Calculated properties

| crystal | symmetry | system | method | remark | result |
|---|---|---|---|---|---|
| Cu6I5Cl | No. 156 | - | r2SCAN+rVV10 | - | atomic volume 25.0 Å^3/atom |
| CdZn2S3 | Cc | S on Cd's site, in the growth that favours it most | r2SCAN with HSE06 band edges | - | formation energy at the VBM for charge state +2 1.32 eV; formation energy at the VBM for charge state +1 1.42 eV; formation energy at the VBM for charge state 0 2.21 eV; formation energy at the VBM for charge state -1 4.05 eV; formation energy at the VBM for charge state -2 6.14 eV |
| Ba4AsSeI2 | P2/m | - | r2SCAN+rVV10 | - | minimum barium–arsenic bond distance d_min 3.21 Å; minimum barium–selenium bond distance d_min 3.27 Å; minimum barium–iodine bond distance d_min 3.57 Å |
| AgPdAl2 | No. 225 | - | DFT-r2SCAN | - | ρ(300 K) 7.0 μΩ-cm |
| Cd2MnI2Cl4 | No. 12 | - | r2SCAN+rVV10 | - | electron effective mass m* 0.48 m0 |
| ZnO | - | vacancy–silver defect pair (V_Zn–Ag_Zn) | DFT-r2SCAN | - | binding energy for Ag_Zn^{×} + V_Zn^{•} -> (Ag_Zn–V_Zn)^{•} (energy cost of separating the pair) 0.38 eV; binding energy for Ag_Zn^{×} + V_Zn^{×} -> (Ag_Zn–V_Zn)^{×} (energy cost of separating the pair) 0.55 eV; binding energy for Ag_Zn^{×} + V_Zn′ -> (Ag_Zn–V_Zn)′ (energy cost of separating the pair) 0.61 eV; binding energy for Ag_Zn^{×} + V_Zn′′ -> (Ag_Zn–V_Zn)′′ (energy cost of separating the pair) 0.47 eV; binding energy for Ag_Zn′ + V_Zn′′ -> (Ag_Zn–V_Zn)′′′ (energy cost of separating the pair) -0.63 eV |
| PdSnTe4 | No. 10 | neutral tin on the tellurium site (Sn_Te) (7-fold site), 24-atom cell, from the pure elements | MS0 | doubtful: it includes the strain energy of another functional's geometry | defect formation enthalpy ΔHf -0.06 eV |
| CsZn4BiAs2 | No. 123 | - | DFT-PBEsol | - | atomic volume 24.4 Å^3/atom |
| Y3AsSe6 | No. 36 | - | r2SCAN+rVV10 shifted to the HSE06 gap | - | calculated E_onset − Eg 0.18 eV; photon energy at which the direct absorption coefficient reaches 10 μm⁻¹ 2.15 eV; 589 nm absorption coefficient due to k-conserving transitions 7.8 per μm; η_max of an ideal 0.5 μm thick solar cell (direct transitions only) 23.8 % |
| CuAgHgI4 | I-4 | - | DFT-PBEsol | doubtful | low-frequency dielectric constant 9.5 |
| Cd2SnSiAs4 | No. 82 | (001) face, a half-occupied layer of As termination above CdSn, from the bulk band edges | DFT-HSE06 | - | surface ionization potential (IP) 5.30 eV |
| chalcopyrite AgAlTe2 | - | temperature: 600, bands: hse06, carriers: holes, doping: 19 | r2SCAN's bands fitted to HSE06's (with spin-orbit coupling) | - | HSE06 band gap of the underlying bands, including spin–orbit coupling 2.13 eV |
| alpha-BaAlF5 | - | - | DFT-HSE06 | - | calculated smallest direct gap 10.01 eV |
| Ni2FeTe6 | No. 12 | - | r2SCAN+rVV10 | - | largest on-site spin moment (sphere-integrated) 1.70 Bohr magnetons |
| K2AgVSe4 | Fddd | - | r2SCAN+rVV10 and r2SCAN | - | centre of the most intense infrared absorption band 358 cm-1; intensity of the strongest IR band 316 km/mol; IR intensity summed over all modes 904 km/mol; highest infrared-active longitudinal optical mode frequency 374 cm-1 |
| Sc4SnTe4 | No. 12 | - | r2SCAN+rVV10 | - | average interband ε₂ between 800 and 2500 nm 9.0 |